Simulation summary

TiRu2NiAl2 (space group Cmmm) by PET-OMat-S (machine-learned potential) -> volume of the unit cell 161.5 Å³, number of formula units Z 2